Calculated properties

Cd2SeTe [P3m1] was studied in PET-OMat-S (machine-learned potential), where its unit cell volume equals 132.3 Å³ and its number of formula units Z equals 1.
Within r2SCAN+D3(BJ), Te$_2$PtS$_6$ [C2/m] is found to have a conventional cell volume of 426.5 Å³, a number of atoms in the cell of 18 and a volume per atom of 23.69 Å³.
Al$_4$Se$_3$S [P3m1] was studied in PBE+D3(BJ) (remark: doubtful), where its unit cell volume equals 190.4 Å³ and its number of formula units Z equals 1.
RbAuTe [P6$_3$/mmc] was studied in r2SCAN+rVV10, where its unit cell volume equals 197.6 Å³, its number of formula units Z equals 2 and its volume per atom equals 32.94 Å³.
Within DFT-r2SCAN, ZnIn2SiN4 [I-42m] is found to have a unit cell volume of 204.3 Å³, a number of atoms in the cell of 16 and a volume per atom of 12.77 Å³.
Within BLYP, Na$_2$In$_3$Cl$_5$ [C2/m] is found to have a cell volume of 620.2 Å³ and a number of atoms in the cell of 20.
Within DFT-r2SCAN, ZrAl2Si [I-4m2] is found to have a cell volume (Z = 2) of 131.4 Å³.
MgAuSb [F$\bar{4}$3m] was studied in DFT-PBEsol, where its conventional cell volume (12 atoms) equals 269.0 Å³ and its volume per atom equals 22.41 Å³.
La$_2$SnO$_4$ [P2$_1$/c] was studied in r2SCAN+rVV10, where its cell volume V equals 1014 Å³, its number of atoms in the cell equals 56 and its volume per atom equals 18.10 Å³.
Na$_2$Tl$_5$Ag$_3$Mg$_2$Hg$_2$S$_{14}$ [C222] was studied in DFT-r2SCAN, where its volume of the unit cell (56 atoms) equals 1446 Å³.
SrPtZn$_4$ [P$\bar{6}$m2] was studied in DFT-r2SCAN, where its unit cell volume (6 atoms) equals 110.2 Å³.
WMoGeSi$_3$ [Pm] was studied in DFT-PBEsol, where its cell volume equals 164.9 Å³ and its number of atoms in the cell equals 12.
BeCl$_2$ [I$\bar{4}$2d] was studied in MS-B86bl, where its unit cell volume (Z = 4) equals 279.8 Å³.
Within vdW-DF3-opt2, PtCuAgZn [P4mm] is found to have a unit cell volume (Z = 1) of 57.14 Å³ and a volume per atom of 14.29 Å³.
CoAuAg4Sn6 [P-3m1] was studied in DFT-r2SCAN, where its unit-cell volume equals 262.5 Å³ and its number of formula units Z equals 1.
Within r2SCAN+rVV10, Ba$_2$Zr$_2$SeS$_5$ [Pmc2$_1$] is found to have a unit cell volume of 508.8 Å³ and a number of atoms in the cell of 20.